Computed values

ordered Mg₀.₈Cd₀.₂Te in P3m1, No. 156, pair: Cd Mg
functional: a learned potential, in random cells that it relaxed and DFT didn't
ordering energy by a learned potential, in cells that it relaxed and DFT didn't: 1 meV per atom